| formula | symmetry | case | functional | remark | result |
|---|---|---|---|---|---|
| AuCoO₂ | R3̄m, rhombohedral | temperature: 300 | DFT-HSE06 | - | phonon thermal conductivity along c at 300 K from Boltzmann transport calculations with the HSE06 hybrid functional 48.21 W/(m·K) |
| As₂Ga₃InP₂ | P3m1, trigonal | - | DFT-HSE06 | doubtful: it includes the strain energy of another functional's geometry | formation energy from the elements -0.4 eV per atom |
| stannite CdCu₂GeS₄ | - | - | DFT-r2SCAN | - | 3d-projected electron count per Cu site in the occupied bands 9.8; centroid of the occupied Cu 3d PDOS (E_VBM = 0) -1.79 eV; 4d-projected electron count per Cd site in the occupied bands 10; centroid of the occupied Cd 4d PDOS (E_VBM = 0) -8.95 eV; 4s-projected electron count per Ge site in the occupied bands 1.2; centroid of the occupied Ge 4s PDOS (E_VBM = 0) -10.89 eV |
| anti-bixbyite Be₃N₂ | - | (111) slab, outermost layer 3 Be, subsurface 3 Be and 6 Be | DFT-r2SCAN | - | unoccupied surface-state position below the conduction band edge 0.37 eV; scalar surface stress ½ Tr f (positive if tensile) 1.8 N/m |
| Hf6NiAlSb | I4cm | - | DFT-r2SCAN | - | compression modulus 123 GPa |
| Ga₅P₃Se₃ | Pmm2, orthorhombic | - | DFT-r2SCAN | - | band gap pressure coefficient 28.7 meV/GPa; computed derivative of the band gap with respect to ln V -1.71 eV; hydrostatic bulk modulus 59.5 GPa |
| InPd₂RhSn₂Y₃ | Amm2, orthorhombic | - | DFT-r2SCAN | - | formation energy from the elements -1.0 eV per atom |
| Cr₅KS₈ | C2/m, monoclinic | (010) slab, outermost layer Cr5KS8, subsurface Cr5KS8 | DFT-r2SCAN | - | surface relaxation Δz of the outer K atoms (relative to the slab center, outward positive) 0.12 Å |
| SnWF6 | C2/c | - | r2SCAN+U | - | magnetic moment 0.2 μ_B/atom |
| orthorhombic PdSn | - | - | DFT-r2SCAN | - | Pd RMS displacement per axis at 298 K 0.089 Å; Sn RMS displacement per axis at 298 K 0.085 Å |
| Ca₄N₂Se | Cmcm, orthorhombic | - | DFT-r2SCAN | - | volume per atom 20 Å^3/atom |
| ZnV2O6 | Pbcn | (010) surface, ending in 2 O over 4 O, from the bulk band edges | DFT-HSE06 | - | conduction band minimum below the vacuum level 5.8 eV |
| InSe(0001) [P6̄m2] covered by In(110) | - | - | r2SCAN+rVV10 with HSE06 band edges | this method failed a lab check: a barrier's change between two metals on one substrate | Φ_Bn -0.158 eV; Φ_Bp 1.26 eV |
| CaCuF₆K | Imma, orthorhombic | - | DFT-r2SCAN | - | electron effective mass m* 6.10 m₀ |
| Mn₄Si₂Y | Cmmm, orthorhombic | - | DFT-r2SCAN | - | average partial charge on yttrium by Bader partitioning 1.68 e; average partial charge on manganese by Bader partitioning 0.11 e; average partial charge on silicon by Bader partitioning -1.05 e |
| PdRu₂Sc₄Sn | R3̄m, rhombohedral | - | DFT-r2SCAN | - | 3d-projected electron count per Sc site in the occupied bands 1.8; band center ε_3d − E_F of occupied Sc states -2.28 eV; 4d-projected electron count per Ru site in the occupied bands 7.5; band center ε_4d − E_F of occupied Ru states -2.09 eV; 4d-projected electron count per Pd site in the occupied bands 9.2; band center ε_4d − E_F of occupied Pd states -3.94 eV |